Calculated properties

Ni5ZnAl6 (Cmmm) by r²SCAN → permittivity at 633 nm (ε1) 5.7, permittivity at 633 nm (ε2) 17